Calculated properties

At the DFT (r2SCAN) level, LaCuSb (space group P63/mmc) shows an enthalpy of formation of -0.93 eV/atom.
At the DFT (r2SCAN) level, Sc₂ZrAu₂ (space group P4/mbm) shows a N(EF) including spin-orbit coupling of 0.83 per eV per atom.
At the r²SCAN+U level, MnFeP₄O₁₂ (space group C2/c) shows a first moment of the normalized manganese partial phonon density of states of 187 cm⁻¹, a first moment of the normalized iron partial phonon density of states of 207 cm⁻¹, a first moment of the normalized phosphorus partial phonon density of states of 641 cm⁻¹ and a first moment of the normalized oxygen partial phonon density of states of 526 cm⁻¹.
According to SOGGA, PtZnAg2 (space group P-6m2) (on the lattice of PtAuAg2) (remark: doubtful) has a ⟨vF⟩ of 8.483 10⁵ m/s.
According to rVV10, TeSe₂ (space group C2) (ε_[010] = -0.8%, uniaxial) (remark: doubtful: it relaxed to a cell whose proportions differ from the given one's by over 8%) has a minimum optical phonon frequency ω_min at the Γ point (imaginary modes negative) of 98.69 cm⁻¹.
At the r²SCAN+rVV10 level, Cu₃(TeO₃)₂Br₂ (space group C2/m) shows an E above hull of 6 meV atom⁻¹, an E_coh of 3.74 eV/atom, a volumetric mass density of 5.19 g/cm3 and a formation enthalpy with spin-orbit coupling of -0.856 eV/atom.
According to DFT (r2SCAN), Fe₂ZrIn (space group Pmma) has an enthalpy of formation of -0.16 eV/atom.
According to r²SCAN+U, cubic perovskite AgNiF3 (space group Pm-3m) has a net magnetization of 0.00 μ_B/atom.
According to r²SCAN+rVV10, a (111̄)-oriented Ag₂Al₂Te₃S surface (space group C2) (top layer AgAlTe, then S, from the bulk band edges) has a surface EA of 3.76 eV.
According to DFT (r2SCAN), Ti₇Co₆ (space group R3̄m) has a bulk modulus B0 of 161 GPa.
According to DFT (r2SCAN), Ca₂Mn₂P₂N (space group C2/m) has a volume per atom of 17.0 Å3/atom.
At the DFT (r2SCAN) level, Zr5CSb3 (space group P63/mcm) shows a L* value of 76, a CIELAB a* of 2, a b* of 0.00 and a CIE 1976 a,b chroma of 2.
At the r²SCAN+rVV10 level, La3AlSe6 (space group Cmc21) shows an E above hull of 24 meV atom⁻¹, an E_coh of 5.28 eV/atom and a volumetric mass density of 5.22 g/cm3.
According to r²SCAN+U, Ac3MnGa2O9 (space group C2/m) has an E above hull of 19 meV atom⁻¹, a volumetric mass density of 9.09 g/cm3 and a formation enthalpy with spin-orbit coupling of -3.016 eV/atom.
At the r²SCAN+U+rVV10 level, Cs₃Ag₂MnBr₉ (space group P3̄m1) shows an enthalpy of formation of -1.27 eV/atom.
According to r²SCAN+U, Ba₂CoNbO₆ (space group I4/mmm) has a minimum Co–O interatomic distance of 1.91 Å, a minimum Nb–O interatomic distance of 1.98 Å and a minimum Ba–O interatomic distance of 2.85 Å.
According to DFT (r2SCAN), TiMo2Fe (space group F-43m) has an enthalpy of formation of -0.01 eV/atom.
According to hybrid DFT (HSE06), the (001) surface of YPS (space group Pnma) (ending in S over S and Y, from the bulk band edges) has a surface IP of 5.85 eV.
At the DFT (r2SCAN) level, HfGeS (space group P4/nmm) shows a mean on-site force constant Φii of Hf of 178 N/m, a mean on-site force constant Φii of Ge of 172 N/m and a mean on-site force constant Φii of S of 141 N/m.
According to hybrid DFT (HSE06), HfAuMn (space group I4mm) (on the lattice of HfPdMn) has a D(E) averaged from about 0.4 eV below to about 0.4 eV above EF of 0.359 states/eV per atom and a largest on-site spin moment of 4.108 Bohr magnetons.
According to DFT (r2SCAN), CrFe₂ (space group P3̄m1) has a net magnetization of 1.35 μ_B/atom.
At the r²SCAN+SOC level, p-type conduction in diamond cubic Si (space group Fd3̄m) (remark: The undoped crystal's own electrons and holes change the coefficient by 10 μV/K or more up to 10¹⁹ per cm³ at 900 K, and the second set's often at heavier doping and lower temperature too. Those values hang on the gap, and on giving electrons and holes the same relaxation time. r2SCAN usually makes a gap too narrow. HSE06 gives these bands a gap of 1.13 eV) shows a (S²σ/τ)_max at T = 300 K of 16 ×10¹⁰ W/(m K² s), a (S²σ/τ)_max at T = 600 K of 42 ×10¹⁰ W/(m K² s) and a (S²σ/τ)_max at T = 900 K of 75 ×10¹⁰ W/(m K² s).
According to hybrid DFT (HSE06), V3Rh2Pt (space group P4/mmm) has a calculated bandgap of 0.00 eV.
At the r²SCAN+rVV10 level, BaLaCuSe₃ (space group Pnma) shows an average Bader volume of Ba of 26.1 Å3, an average Bader volume of La of 21.9 Å3, an average Bader volume of Cu of 14.7 Å3 and an average Bader volume of Se of 31.6 Å3.